Simulation summary

| Compound | Symmetry | Functional | Result |
|---|---|---|---|
| Mn2Pd2Au5 intermetallic | Cc | r²SCAN | Fermi-level DOS projected onto Mn 3d orbitals (per eV per Mn atom) 0.17; Fermi-level DOS projected onto Pd 4d orbitals (per eV per Pd atom) 0.17; Fermi-level DOS projected onto Au 5d orbitals (per eV per Au atom) 0.059 |
| GdYbRh2B2N2 | P4mm | r²SCAN | Fermi-level DOS projected onto N 2p orbitals (per eV per N atom) 0.10 |